[HSE06 with spin–orbit coupling] tetragonal Sr2CuGaO3S in P4/nmm, No. 129, holes: Seebeck coefficient at 900 K and a carrier concentration of 1e+18 cm⁻³ = 688 μV K⁻¹, Seebeck coefficient at 900 K and a carrier concentration of 1e+19 cm⁻³ = 489 μV K⁻¹, Seebeck coefficient at 900 K and a carrier concentration of 1e+20 cm⁻³ = 291 μV K⁻¹, Seebeck coefficient at 900 K and a carrier concentration of 1e+21 cm⁻³ = 100 μV K⁻¹
[r2SCAN] orthorhombic Ni5Cu in Amm2, No. 38: shortest Ni–Ni distance = 2.42 angstrom, shortest Cu–Cu distance = 2.46 angstrom